EAM (force field) run on TiFe2Al5 (#139) finished: lowest optical phonon at the zone centre (negative if imaginary) = 115.1 cm⁻¹
GFN1-xTB (tight binding) run on TiRh7 (#225), (001)-plane biaxial strain: +1% finished: lowest optical phonon at the zone centre (negative if imaginary) = 98.53 cm⁻¹
PET-MAD-S 1.6 (machine-learned potential) run on Zn3Y (Pm-3m) finished: lowest optical phonon at the zone centre (negative if imaginary) = 34.11 cm⁻¹
DFT (PBEsol) run on BaCu2GeS3Se (#1) finished: lowest optical phonon at the zone centre (negative if imaginary) = 36.50 cm⁻¹
CAM-B3LYP run on AcAgOS (#129) finished: lowest optical phonon at the zone centre (negative if imaginary) = 35.22 cm⁻¹
DFT (PBEsol) run on α-PbO2, uniaxially strained by +1% along [100], zero transverse strain finished: lowest optical phonon at the zone centre (negative if imaginary) = 77.31 cm⁻¹
DFT (r2SCAN) run on AlSb, (110)-plane biaxial strain: -0.75% finished: lowest optical phonon at the zone centre (negative if imaginary) = 316.5 cm⁻¹, mean electronic relative permittivity = 10.15, long-wavelength refractive index (mean over directions) = 3.186; vs experiment: unstrained AlSb (F-43m): electronic permittivity = 10.24 (300 K), refractive index = 3.3 (at 2000 nm, 300 K, transmission and reflectance)
r²SCAN+D3(BJ) run on SrOBr (#12), at a pressure of 6 GPa finished: lowest optical phonon at the zone centre (negative if imaginary) = 90.74 cm⁻¹